orthorhombic LaScO3 (Pnma), Sc 2p3/2 core level / HSE06 / binding energy relative to the valence band maximum: 397.33 eV